Simulation summary

PBEsol+DMFT gives Pd₂AgSn (#123) a highest long-lived on-site d-electron moment in the paramagnetic (PM) phase of 0.020 μB, a largest instantaneous d-shell moment m_inst of 0.649 μB and a mass enhancement factor of 1.016.
PBEsol+DMFT predicts that ZrTiMn₂Co₂ (#44) (1:1 superlattice) has a highest long-lived on-site d-electron moment in the paramagnetic (PM) phase of 0.758 μB, a largest instantaneous d-shell moment m_inst of 2.145 μB and a mass enhancement factor of 1.655.